Computed values

| Formula | Space group | Functional | Elastic Debye temperature θ$_{D}$ [K] |
|---|---|---|---|
| Ag1 Al1 As1 Au1 S4 | P1 | r²SCAN | 209.6 |